Computed values

We ran r2SCAN+U+rVV10 on KLiMoCl6 [Cc] and found that its formation energy is -1.56 eV atom⁻¹.
When Nb3Ni6Al2 [Im-3m] is calculated with r²SCAN, the interband part of Im ε(ω) at a photon energy of 0.5 eV is 88, the interband part of Im ε(ω) at a photon energy of 0.75 eV is 59, the interband part of Im ε(ω) at a photon energy of 1 eV is 44, the interband part of Im ε(ω) at a photon energy of 1.25 eV is 33, the interband part of Im ε(ω) at a photon energy of 1.5 eV is 30 and the interband part of Im ε(ω) at a photon energy of 2 eV is 34.
When the (010) surface of Rh5Ge3 [Pbam] (ending in half a plane of RhGe over Rh) is calculated with r²SCAN, the surface formation energy is 1.74 J/m2.
When the (11-24) CaSmGa surface [P63/mmc] is calculated with r²SCAN (remark: on (11−24), N next to Ca and Sm, H to Ga and Sm), the E_FS(NH3 dissociation, adjacent fragments, r²SCAN) is -2.14 eV.
We ran r²SCAN on SiGe9 [I-4m2] (-0.8% uniaxial strain along [110]) and found that its softest optical mode frequency at q = 0 (negative if unstable) is 66.42 cm⁻¹.
We ran HSE06+D3(BJ) on C6H6Se6 [P21/c] and found that its conduction-band effective mass is 1.93 m_e.
When CsRb2Mg2Cl7 [I4/mmm] is calculated with r2SCAN+rVV10, the E_hull is 5 meV/atom, the E_coh is 3.59 eV atom⁻¹ and the density is 3.06 g cm⁻³.
We ran r²SCAN on the (213) surface of NiIr3 [I4/mmm] and found that its surface formation energy is 2.71 J/m2.